At the r²SCAN level, Ta5FeRu4 in P4/mmm shows a principal EFG component Vzz at the Fe site of 3.59 ×10²¹ V/m² and an asymmetry parameter of the electric field gradient at Fe of 0.00.

At the r2SCAN shifted to the HSE06 gap level, LaHfNbO6 in P-31c shows a refractive index at 589 nm (E ⊥ c) of 2.11 and a refractive index n in the crystallographic c direction at λ = 589 nm of 2.02.

At the r2SCAN+rVV10 level, (C4H6O2N2)(C4H4O4) in P-1 shows a 2p-projected electron count per N site in the occupied bands of 3.7 and a band center ε_2p − E_VBM of occupied N states of -4.73 eV.

At the r2SCAN+rVV10 level, CsAgTeS3 in P21/c shows a F_vib(50 K) of 26 meV per atom, a F_vib(100 K) of 19 meV per atom, a F_vib(200 K) of -8 meV per atom, a F_vib(298 K) of -45 meV per atom, a F_vib(600 K) of -203 meV per atom and a F_vib(1000 K) of -472 meV per atom.

According to r²SCAN, monoclinic CsLiSO4 has an electron Fröhlich coupling constant of 4.76, a stabilisation energy of the electron polaron of 162 meV, a polaron-renormalized electron effective mass of 1.8 m₀ and an average ħω_LO of 32 meV.

At the r2SCAN+U level, LiBaTiF6 in C2/c shows a magnetic polarization J of 0.086 T.

According to r2SCAN+rVV10, ZnInNS in P3m1 has a rigidity modulus of 40 GPa and a modulus of elasticity of 107 GPa.

At the r2SCAN+U level, EuNiAmSbO6 in F-43m shows a minimum antimony–oxygen bond distance d_min of 1.95 angstrom, a minimum nickel–oxygen bond distance d_min of 2.01 angstrom, a minimum americium–oxygen bond distance d_min of 2.80 angstrom and a minimum europium–oxygen bond distance d_min of 2.80 angstrom.

At the r²SCAN level, Au3Bi in Pmmn shows a volume per atom of 21.0 A^3/atom.

At the r²SCAN level, TiNb3Ru in R3m shows a volume per atom of 16.6 A^3/atom.

At the r²SCAN level, NdIrIn2 in Cmcm shows a ρλ product along the least favorable axis of 19.0 ×10⁻¹⁶ Ω m².

According to a dielectric-dependent hybrid+SOC, the PbTiO3/YScO3 heterojunction, coherently strained to (001)-oriented YScO3 (remark: this method failed a lab check: barrier for electrons) has a conduction band step from PbTiO3 to YScO3 of 3.162 eV.

According to r²SCAN, Hg3Cd3SeTe5 in P3m1 has a lowest zone-center optical phonon frequency (negative if imaginary) of 15.55 cm-1 and an in-plane (⊥ c) lattice thermal conductivity at room temperature of 0.963 W/m·K.

At the r²SCAN level, Zr5CoZn4 in P4/mmm shows a CIELAB lightness L* of 78, a CIE 1976 a* coordinate of 0.00, a b* of 3 and a C* value in CIELAB color space of 3.

At the r²SCAN level, K2PbCu(NO2)6 in Fmmm shows a bulk elastic modulus of 35 GPa.

At the HSE06+SOC level, CaP2 in P21/c shows an intrinsic conductivity normalised by the scattering time τ along the axis of highest σ at 900 K of 0.00090 ×10¹⁸ per Ω m s, a σ2/τ (undoped, 900 K) of 0.00046 ×10¹⁸ per Ω m s and a σ3/τ (undoped, 900 K) of 0.00038 ×10¹⁸ per Ω m s.

At the PBEsol level, CdHgSeTe in Pmm2 (+1% biaxial strain in the (010) plane) shows a volume per atom of 31.8 A^3/atom.

According to PBEsol+DMFT, FeTi2Si2 in P4/mbm (+1.5% biaxial strain in the (100) plane, other dimensions held) has a theoretical energy gap of 0.00 eV.

At the r2SCAN+rVV10 shifted to the HSE06 gap level, Cs3TeO4F in P-43m shows a direct optical absorption onset E_onset at 10 μm⁻¹ of 5.89 eV, an optical absorption coefficient for vertical transitions at a wavelength of 589 nm of 0.00 per μm and an ideal solar cell efficiency η (thickness L = 0.5 μm, direct absorption) of 0.0 %.

At the r2SCAN+U level, SnWF6 in C2/c shows a depth of the opposite-spin VBM below the overall VBM of 1.56 eV and an E_CBM(opposite spin) − E_CBM of 0.97 eV.

According to r²SCAN, Rb2PbSnO4 in Pmn21 has a minimum tin–oxygen bond distance d_min of 1.95 angstrom, a minimum lead–oxygen bond distance d_min of 2.16 angstrom and a minimum rubidium–oxygen bond distance d_min of 2.79 angstrom.

At the r2SCAN+rVV10 level, Cs2PaPuS4 in P2/m shows a formation enthalpy of -1.85 eV per atom.

At the WC level, Ga3AlPBi2As in Pmm2 shows a theoretical energy gap of 0.00 eV.

According to r²SCAN, Hf6Ga2Al in P-62m has a mean Bader effective charge QB of Hf of 0.84 e, a mean Bader effective charge QB of Ga of -1.71 e and a mean Bader effective charge QB of Al of -1.62 e.